Calculated properties

We ran PET-MAD-S 1.6 (machine-learned potential) on the neutral H interstitial (Hᵢ) in tetragonal Tl₂HgSiSe₄ (I-42m) (32-atom cell, from the pure elements) and found that its defect formation energy is 0.59 eV.

When a neutral Zn self-interstitial (Znᵢ) in orthorhombic Zn₇SSe₆ (Imm2) (28-atom cell, from the pure elements) is calculated with r2SCAN+D4, the defect formation energy is 3.20 eV.

When a neutral missing Ru atom (v_Ru) in rhombohedral SrRu₂O₈ (R-3) (Ru-rich) is calculated with r²SCAN, the defect formation energy is 4.39 eV.

We ran r²SCAN on a neutral missing O atom (v_O) in tetragonal Sr₂IrO₄ (I4₁/acd) (O-rich) and found that its defect formation energy is 3.19 eV.

We ran r²SCAN on a neutral missing Mg atom (v_Mg) in cubic MgZn₃Se₄ (P-43m) (Mg-rich) and found that its defect formation energy is 5.13 eV.

When a neutral missing C atom (v_C) in rhombohedral TiMoC₂ (R3m) (site 3a at 0 0 0.42, C-rich) is calculated with r²SCAN, the defect formation energy is 1.91 eV.

We ran r²SCAN on a neutral missing Bi atom (v_Bi) in hexagonal Y₆AgBi₂ (P-62m) (Bi-rich) and found that its defect formation energy is 3.78 eV.

When a neutral Pd vacancy (site 1 of 3) in Sc6Pd5In (C2/m) (24-atom cell, from the pure elements) is calculated with HSE06 (remark: doubtful: it includes the strain energy of another functional's geometry), the defect formation energy is 2.50 eV.

When a neutral missing As atom (v_As) (site 2 of 2) in monoclinic In₅N₂PAs₂ (Cm) (30-atom cell, from the pure elements) is calculated with HSE06 (remark: doubtful: it includes the strain energy of another functional's geometry), the defect formation energy is 1.52 eV.

When a neutral Cu-on-Sn antisite in Ni3AgCu2Sn2 (P-4m2) (32-atom cell, from the pure elements) is calculated with PET-MAD-S 1.6 (machine-learned potential), the defect formation energy is 0.51 eV.

When neutral S on the Se site (S_Se) in tetragonal Zn₃S₂Se (I-4m2) (30-atom cell, from the pure elements) is calculated with r2SCAN+D3(BJ)-ATM, the defect formation energy is -0.42 eV.

When a neutral Ir self-interstitial (Irᵢ) in tetragonal Y₂IrRh₃Ge₄ (P-4m2) (30-atom cell, from the pure elements) is calculated with GGA-PBEsol, the defect formation energy is 2.34 eV.

We ran r²SCAN on a neutral missing Zn atom (v_Zn) (site 5 of 5) in trigonal CdZn₅SSe₅ (P3m1) (36-atom cell, from the pure elements) and found that its defect formation energy is 3.97 eV.

When a neutral O vacancy in Li3Mg2NbO6 (Fddd) (O-rich) is calculated with HSE06, the defect formation energy is 6.61 eV.

We ran r²SCAN on a neutral missing O atom (v_O) in monoclinic SrZn₂(AsO₄)₂ (P2₁/c) (O-rich) and found that its defect formation energy is 2.61 eV.

When a neutral missing Cu atom (v_Cu) (next to 6 Au, 4 Cu and 2 Pt) in monoclinic PtAu₂Cu₃ (C2/m) (36-atom cell, from the pure elements) is calculated with r2SCAN+SOC (remark: doubtful: it includes the strain energy of another functional's geometry), the defect formation energy is 0.81 eV.

When a neutral missing Ta atom (v_Ta) (site 2 of 2) in trigonal PtSnTa₂Se₈ (P3m1) (36-atom cell, from the pure elements) is calculated with r²SCAN (remark: doubtful: it includes the strain energy of another functional's geometry), the defect formation energy is 3.06 eV.

We ran MACE-MPA-0 (machine-learned potential) on a neutral Sc-on-Mg antisite in MgScPdNi (F-43m) (32-atom cell, from the pure elements) and found that its defect formation energy is -0.45 eV.

When a neutral Ti vacancy (site 1 of 2) in ZrTi2GeO8 (Cmm2) (48-atom cell, from the pure elements) is calculated with HSE06 (remark: doubtful: it includes the strain energy of another functional's geometry), the defect formation energy is 17.21 eV.

When the neutral F interstitial (Fᵢ) in tetragonal YScIn₂N₄ (I4/mmm) (32-atom cell, from the pure elements) is calculated with r²SCAN, the defect formation energy is -0.34 eV.

We ran r²SCAN on the neutral He interstitial (Heᵢ) in triclinic GaAsS₃Se (P1) (36-atom cell, from the pure elements) and found that its defect formation energy is 0.58 eV.

We ran r²SCAN on neutral Mg on the In site (Mg_In) in tetragonal SrMg₂InGe (I4mm) (25-atom cell, from the pure elements) and found that its defect formation energy is 0.79 eV.

When a neutral missing Sb atom (v_Sb) in a sheet of InSbSe₃ (35-atom cell, from the pure elements) is calculated with TM (remark: doubtful: it includes the strain energy of another functional's geometry), the defect formation energy is 1.88 eV.

When a neutral missing Cu atom (v_Cu) (4-fold site) in rhombohedral Cu₄GaP₁₀ (R3m) (30-atom cell, from the pure elements) is calculated with r²SCAN, the defect formation energy is 2.08 eV.